Computed values

Zn$_{2}$HgTe$_{3}$ (Cc)
functional: r2SCAN+rVV10
unit cell volume (Z = 4): 722.2 Å³
volume per atom: 30.09 Å³

SiTeSe (P2$_{1}$/c)
functional: r2SCAN+rVV10
volume of the conventional unit cell: 365.2 Å³
number of atoms in the cell: 12
volume per atom: 30.43 Å³